formula & space group & theory & result \\
\hline
AlGaN$_{4}$ScY & Cm & MACE-MPA-0 (machine-learned potential) & cell volume V (16 atoms) 194.2 Å³ \\
AgAlCd$_{2}$S$_{4}$ & I-42m & PBEsol & cell volume V (16 atoms) 362.2 Å³; volume per atom 22.64 Å³ \\